{"compound": "rhombohedral Mn4O8Zn", "space_group": "R-3m", "method": "r2SCAN+U", "one-dimensional rms displacement of Zn atoms at 298 K [Å]": 0.095, "one-dimensional rms displacement of Mn atoms at 298 K [Å]": 0.075, "one-dimensional rms displacement of O atoms at 298 K [Å]": 0.076}
{"compound": "tetragonal Mo5VW2(100) surface", "space_group": "I4/mmm", "system": "top layer VW2Mo, then 4 Mo", "method": "r2SCAN meta-GGA", "WF [eV]": 3.91}
{"compound": "triclinic LiO6PPu", "space_group": "P-1", "method": "r2SCAN meta-GGA", "magnetization M [Bohr magnetons per atom]": 0.22}
{"compound": "orthorhombic La2Pb5Pd3", "space_group": "Cmc21", "method": "PBEsol+DMFT at 600 K with a fixed double counting, paramagnetic", "DMFT bandgap E_g in the PM phase [eV]": 0.0, "correlation-induced mass enhancement calculated with DMFT": 1.00, "electronic specific heat coefficient γ per formula unit from dynamical mean-field theory [mJ/(mol K²)]": 15.4, "largest DMFT instantaneous on-site magnetic moment (z component) [μ_B]": 0.71, "DMFT long-time local moment along one axis in the paramagnetic state, maximum over sites [μ_B]": 0.00}
{"compound": "Fm-3m CaS(100) on P-4m2 AlInP2(001) [zincblende (100)]", "method": "r2SCAN+rVV10 with HSE06 band edges", "valence band offset of CaS with respect to AlInP2 [eV]": -1.38, "conduction band offset of CaS with respect to AlInP2 [eV]": -0.173}
{"compound": "orthorhombic Cr5Ga", "space_group": "Cmmm", "method": "r2SCAN meta-GGA", "compression modulus [GPa]": 111}
{"compound": "monoclinic Ba4GeSn", "space_group": "C2/c", "method": "r2SCAN meta-GGA", "EFG V_zz (Sn) [×10²¹ V/m²]": 14.6, "asymmetry parameter η of the Sn EFG tensor": 0.30, "EFG V_zz (Ge) [×10²¹ V/m²]": 13.6, "asymmetry parameter η of the Ge EFG tensor": 0.11, "magnitude of the Ge quadrupole coupling constant [MHz]": 64.7, "highest ν_NQR(Ge) [MHz]": 10.8}
{"compound": "monoclinic F4MgYb", "space_group": "C2/c", "method": "HSE06 hybrid DFT", "calculated minimum direct band gap [eV]": 2.12, "calculated SOC-corrected band gap [eV]": 1.47, "calculated min. direct gap (incl. SOC) [eV]": 1.47}
{"compound": "rutile cobalt difluoride", "system": "absolute temperature 600 K", "method": "r2SCAN+U", "cubic-to-harmonic force ratio in percent at classical thermal displacements": 30, "100 × τ_4ph⁻¹/τ_total⁻¹ for heat-carrying modes": 21, "wave-like tunneling share of κ_L in percent": 10}
{"compound": "orthorhombic Al2Ba3Zn9", "space_group": "Immm", "method": "r2SCAN meta-GGA", "11 component of the elastic stiffness tensor in Voigt notation [GPa]": 80.6, "12 component of the elastic stiffness tensor in Voigt notation [GPa]": 35.8, "13 component of the elastic stiffness tensor in Voigt notation [GPa]": 29.6, "22 component of the elastic stiffness tensor in Voigt notation [GPa]": 67.4, "23 component of the elastic stiffness tensor in Voigt notation [GPa]": 34.4, "33 component of the elastic stiffness tensor in Voigt notation [GPa]": 35.3}
{"compound": "trigonal CaGeSn", "space_group": "P3m1", "method": "r2SCAN meta-GGA", "optical absorption per unit volume of a small spherical particle in water between 400 and 700 nm [μm²/μm³]": 7.3, "optical absorption per unit volume of a small spherical particle in water between 700 and 1350 nm [μm²/μm³]": 2.1}
{"compound": "Ba2PuO5", "space_group": "C2/c", "method": "r2SCAN+U", "avg. Bader charge (Ba) [e]": 1.59, "avg. Bader charge (Pu) [e]": 2.66, "avg. Bader charge (O) [e]": -1.17}
{"compound": "orthorhombic Cs2HgS8Sn3", "space_group": "P212121", "method": "r2SCAN+rVV10", "nearest-neighbour bond length d(Sn–S) [Å]": 2.35, "nearest-neighbour bond length d(Hg–S) [Å]": 2.55, "nearest-neighbour bond length d(Cs–S) [Å]": 3.53}
{"compound": "trigonal Ba5Nb4O15", "space_group": "P-3m1", "system": "electrons", "method": "HSE06+SOC", "(PF/τ)_max (300 K) [×10¹⁰ W/(m K² s)]": 15, "(PF/τ)_max (600 K) [×10¹⁰ W/(m K² s)]": 34, "(PF/τ)_max (900 K) [×10¹⁰ W/(m K² s)]": 48}
{"compound": "tetragonal Cu4In2MnTi", "space_group": "P4/mmm", "method": "r2SCAN meta-GGA", "CIELAB lightness L*": 74, "a* (CIELAB colour)": 0.00, "CIE 1976 b* coordinate": -1, "C* (CIELAB color)": 1}
{"compound": "orthorhombic CaHg", "space_group": "Cmcm", "method": "HSE06 hybrid DFT", "lowest zone-center optical phonon frequency (negative if imaginary) [cm^-1]": 47.47}